{"compound": "B2 CaCd", "space_group": "Pm-3m", "method": "PBEsol", "unit cell volume [Å³]": 53.62, "number of atoms in the cell": 2}
{"compound": "AgZn2InSe4", "space_group": "I-42m, tetragonal", "method": "r²SCAN+rVV10", "unit cell volume (Z = 2) [Å³]": 398.2}
{"compound": "Y5C3P", "space_group": "Cmcm, orthorhombic", "method": "r²SCAN", "cell volume V (36 atoms) [Å³]": 690.5}
{"compound": "SnGeSTe", "space_group": "Pm, monoclinic", "method": "rev-vdW-DF2", "unit cell volume [Å³]": 211.3, "number of formula units Z": 2}
{"compound": "BaGe3Te4", "space_group": "Pm, monoclinic", "method": "PBEsol", "volume of the conventional unit cell (Z = 1) [Å³]": 238.3}
{"compound": "TaSiC2", "space_group": "Pmm2, orthorhombic", "method": "rev-vdW-DF2", "volume of the conventional unit cell [Å³]": 46.60, "number of formula units Z": 1, "volume per atom [Å³]": 11.65}
{"compound": "AgCuAl", "space_group": "C2/m, monoclinic", "method": "PET-OMat-S (machine-learned potential)", "unit cell volume (12 atoms) [Å³]": 180.9, "volume per atom [Å³]": 15.08}
{"compound": "V14MoRu", "space_group": "P4/mmm", "method": "r²SCAN", "unit cell volume [Å³]": 214.1, "number of atoms in the cell": 16}
{"compound": "PtCu2", "space_group": "I4/mmm", "method": "r²SCAN+rVV10", "unit-cell volume (Z = 2) [Å³]": 75.98}
{"compound": "Zr4Sb2AsP", "space_group": "P-3m1, trigonal", "method": "PBEsol", "volume of the unit cell [Å³]": 169.1, "number of formula units Z": 1}
{"compound": "Ta21Se4S3", "space_group": "Pmm2, orthorhombic", "method": "r²SCAN", "unit cell volume (56 atoms) [Å³]": 1042}
{"compound": "Ba2ZnCdO2S2", "space_group": "Cm", "method": "SevenNet-0+D3(BJ) (machine-learned potential)", "conventional cell volume (32 atoms) [Å³]": 730.3}
{"compound": "GaAl2BAs4", "space_group": "P3m1", "method": "r²SCAN", "unit cell volume [Å³]": 164.8, "number of formula units Z": 1}
{"compound": "Sn3Si2", "space_group": "Cm", "method": "PBEsol", "unit-cell volume (20 atoms) [Å³]": 564.4}
{"compound": "Pd2Te2SeS", "space_group": "P3m1, trigonal", "method": "PBE+D3(BJ)", "volume of the unit cell [Å³]": 123.5, "number of formula units Z": 1, "volume per atom [Å³]": 20.58}
{"compound": "NaRbBi2Te4", "space_group": "C2, monoclinic", "method": "r²SCAN", "unit cell volume (16 atoms) [Å³]": 638.8}